Computed values

When ZnCoF6 in R-3 (absolute temperature 600 K) is calculated with r²SCAN+U, the median free path of the heat carriers is 8.7 nm, the thermal-conductivity-weighted median phonon group velocity is 3.2 km s⁻¹ and the median relaxation time of heat-carrying phonons is 2.9 ps.
When post-perovskite CaPtO3 (absolute temperature 300 K) is calculated with r2SCAN, the median free path of the heat carriers is 49 nm, the thermal-conductivity-weighted median phonon group velocity is 3.2 km s⁻¹ and the median relaxation time of heat-carrying phonons is 14 ps.
We ran r2SCAN on GdPtSb in F-43m (at 300 K) and found that its median free path of the heat carriers is 22 nm, its thermal-conductivity-weighted median phonon group velocity is 1.8 km s⁻¹ and its median relaxation time of heat-carrying phonons is 12 ps.
We ran r²SCAN+U on Cr4OF11 in C2 (absolute temperature 300 K) and found that its median free path of the heat carriers is 38 nm, its thermal-conductivity-weighted median phonon group velocity is 3.8 km s⁻¹ and its median relaxation time of heat-carrying phonons is 9.4 ps.
We ran r²SCAN+U on NiGa2O4 in Imma (absolute temperature 300 K) and found that its median free path of the heat carriers is 250 nm, its thermal-conductivity-weighted median phonon group velocity is 4.1 km s⁻¹ and its median relaxation time of heat-carrying phonons is 49 ps.
When BeGeN2 in Pna2_1 (absolute temperature 600 K) is calculated with r2SCAN, the median free path of the heat carriers is 82 nm, the thermal-conductivity-weighted median phonon group velocity is 4.8 km s⁻¹ and the median relaxation time of heat-carrying phonons is 17 ps.
We ran r²SCAN+rVV10 on InGeAsS in P3m1 (absolute temperature 300 K) and found that its median free path of the heat carriers is 70 nm, its thermal-conductivity-weighted median phonon group velocity is 2.0 km s⁻¹ and its median relaxation time of heat-carrying phonons is 33 ps.
We ran r²SCAN+rVV10 on TaSe3 in P2_1/m (absolute temperature 300 K) and found that its median free path of the heat carriers is 61 nm, its thermal-conductivity-weighted median phonon group velocity is 1.8 km s⁻¹ and its median relaxation time of heat-carrying phonons is 33 ps.